DFT results

- ZrVBi in I4/mmm: HSE12s (remark: without LO-TO splitting) top zone-centre optical mode 263 1/cm
- Y6SbO12 in R-3: SevenNet-l3i5 (machine-learned potential) (remark: without LO-TO splitting) top zone-centre optical mode 584 1/cm
- CdZn$_4$Se$_4$Te in R3m, at 1 GPa: DFT-r2SCAN (remark: without LO-TO splitting) top zone-centre optical mode 238 1/cm
- delta1-MoN: DFT-PBEsol (remark: without LO-TO splitting) top zone-centre optical mode 511 1/cm
- Hg4BeS4Te in Imm2: DFT-PBEsol (remark: without LO-TO splitting) top zone-centre optical mode 457 1/cm
- Y$_2$HfS$_5$ in Cmcm: r2SCAN+rVV10 (remark: has imaginary modes; without LO-TO splitting) top zone-centre optical mode 401 1/cm
- Na$_3$Sr$_3$GaP$_4$ in P6$_3$mc: r2SCAN+rVV10 (remark: without LO-TO splitting) top zone-centre optical mode 308 1/cm
- Mg$_2$Pb$_3$S$_5$ in R-3m, -2% [1-100] uniaxial strain: MACE-MPA-0 (machine-learned potential) (remark: without LO-TO splitting) top zone-centre optical mode 332 1/cm
- K$_2$CoSe$_2$ in Ibam: r2SCAN+rVV10 (remark: without LO-TO splitting) top zone-centre optical mode 240 1/cm
- CsGeTlCl6 in P312: PET-MAD-S 1.6+D3(BJ) (machine-learned potential) (remark: without LO-TO splitting) top zone-centre optical mode 245 1/cm
- CuMgPdF$_6$ in P4$_2$nm: DFT-r2SCAN (remark: has imaginary modes; without LO-TO splitting) top zone-centre optical mode 525 1/cm
- Pt2AgAu in P2/m, +2% biaxial strain in the (001) plane: DFT-PBEsol (remark: without LO-TO splitting) top zone-centre optical mode 193 1/cm
- ScAg$_2$GaS$_4$ in I-4: DFT-r2SCAN (remark: without LO-TO splitting) top zone-centre optical mode 361 1/cm
- La$_2$Ni$_4$InSi$_3$ in P-4m2: MACE-MPA-0 (machine-learned potential) (remark: without LO-TO splitting) top zone-centre optical mode 293 1/cm
- Mg$_4$Cu$_3$In in P4/mmm: DFT-PBEsol (remark: without LO-TO splitting) top zone-centre optical mode 289 1/cm
- Ta$_3$Mo$_5$ in P-4m2: EAM (force field) (remark: without LO-TO splitting) top zone-centre optical mode 251 1/cm